Simulation summary

1. Li4Ca(BO3)2 (Pnnm): r2SCAN meta-GGA bulk elastic modulus 86 GPa
2. TiVS3 (P21/m): r2SCAN meta-GGA bulk elastic modulus 68 GPa